Task: estimate the DFT-PBEsol result for Al6P5As (P-4m2).
Answer: lowest optical phonon at the zone centre (negative if imaginary) 76.49 cm⁻¹, mean electronic relative permittivity 8.537, mean lattice thermal conductivity at 300 K 42.03 W/(m K), lattice thermal conductivity across the c axis at 300 K 48.23 W/(m K), lattice thermal conductivity along the c axis at 300 K 29.62 W/(m K) and mean lattice thermal conductivity at 300 K with a single isotope of each element 42.03 W/(m K)

Q: What does PET-OMAD-S (machine-learned potential) give for Zr2PtPdSi2 (P-6m2)?
A: The lowest optical phonon at the zone centre (negative if imaginary) is -132.4 cm⁻¹.

Q: What does DFT-PBEsol give for Sr3Ca2Bi2O2 (P-4m2)?
A: The lowest optical phonon at the zone centre (negative if imaginary) is -48.64 cm⁻¹.

Q: What does DFT-PBEsol give for V4GaGeC2 (P-6m2)?
A: The lowest optical phonon at the zone centre (negative if imaginary) is 104.9 cm⁻¹.

Task: estimate the PET-OMat-S (machine-learned potential) result for Au6BBi2 (Fm-3m).
Answer: lowest optical phonon at the zone centre (negative if imaginary) 14.68 cm⁻¹

Q: What does SevenNet-l3i5 (machine-learned potential) give for NiPt (R-3m)?
A: The lowest optical phonon at the zone centre (negative if imaginary) is 31.07 cm⁻¹.

Q: What does r²SCAN+D3(BJ) give for NSe2O (P-1) (at 2 GPa)?
A: The lowest optical phonon at the zone centre (negative if imaginary) is 44.54 cm⁻¹.

Q: What does PBEsol+SOC give for Nb2Tl (I4/mmm)?
A: The lowest optical phonon at the zone centre (negative if imaginary) is 132.3 cm⁻¹.

Task: estimate the PET-MAD-S 1.6 (machine-learned potential) result for Mg2ZnPb3Se3Te3 (Cm) (with the lattice vectors of Mg2ZnCd3Se3Te3).
Answer: lowest optical phonon at the zone centre (negative if imaginary) 32.25 cm⁻¹

Q: What does DFT-PBEsol give for Mo2Cr3Fe (R-3m) (-3% uniaxial deformation along [11-20])?
A: The lowest optical phonon at the zone centre (negative if imaginary) is 139.3 cm⁻¹.

Q: What does DFT-PBEsol give for AlInO2 (I4mm) (-2% uniaxial deformation along [110])?
A: The lowest optical phonon at the zone centre (negative if imaginary) is 196.8 cm⁻¹, the mean electronic relative permittivity is 4.920 and the long-wavelength refractive index (mean over directions) is 2.218.

Task: estimate the DFT (r2SCAN) result for In3Al2N4Sb (Imm2).
Answer: lowest optical phonon at the zone centre (negative if imaginary) 38.25 cm⁻¹

Q: What does PET-MAD-S 1.6 (machine-learned potential) give for Al2SbAsS6Se2 (P1)?
A: The lowest optical phonon at the zone centre (negative if imaginary) is 59.12 cm⁻¹.

Q: What does GFN1-xTB (tight binding) give for InGa2BP4 (R3m) ((0001) in-plane biaxial strain of +1%, no out-of-plane cell relaxation)?
A: The lowest optical phonon at the zone centre (negative if imaginary) is 45.97 cm⁻¹.

Q: What does CHGNet 0.3.0+D3(BJ) (machine-learned potential) give for Te2Se (P63mc) (remark: doubtful: it relaxed to a cell whose proportions differ from the given one's by over 8%)?
A: The lowest optical phonon at the zone centre (negative if imaginary) is -48.65 cm⁻¹.

Task: estimate the DFT (r2SCAN) result for V3PdN (Pm-3m).
Answer: lowest optical phonon at the zone centre (negative if imaginary) 163.4 cm⁻¹

Task: estimate the hybrid DFT (HSE06) result for Zr6WPt (I4/mmm) (with the lattice vectors of Nb6WPt).
Answer: lowest optical phonon at the zone centre (negative if imaginary) -68.25 cm⁻¹

Q: What does HISS give for Y3Fe2Hg (P4/mmm) (remark: not the ground state; doubtful)?
A: The lowest optical phonon at the zone centre (negative if imaginary) is 62.01 cm⁻¹.

Task: estimate the DFT-PBEsol result for In2AlGaSe6 (P1).
Answer: lowest optical phonon at the zone centre (negative if imaginary) 44.30 cm⁻¹

Q: What does DFT-PBEsol give for La3Au3Bi2SbH3 (R3)?
A: The lowest optical phonon at the zone centre (negative if imaginary) is 40.47 cm⁻¹.

Task: estimate the DFT-PBEsol result for YLuV2O8 (I-4) (with the lattice vectors of LuInV2O8).
Answer: lowest optical phonon at the zone centre (negative if imaginary) 131.3 cm⁻¹

Q: What does DFT (r2SCAN) give for Hf3Ti2In (Cmmm)?
A: The lowest optical phonon at the zone centre (negative if imaginary) is 98.41 cm⁻¹.

Task: estimate the DFT-PBEsol result for Hf4CuN2S (P-6m2).
Answer: lowest optical phonon at the zone centre (negative if imaginary) 60.60 cm⁻¹

Task: estimate the DFT-PBEsol result for SC16 GaAs (Pa-3).
Answer: lowest optical phonon at the zone centre (negative if imaginary) 60.70 cm⁻¹, mean lattice thermal conductivity at 300 K 11.72 W/(m K) and mean lattice thermal conductivity at 300 K with a single isotope of each element 11.79 W/(m K)
When GaAs (F-43m) is measured, the thermal conductivity is 0.48 W/(cm K) (rounded guide value).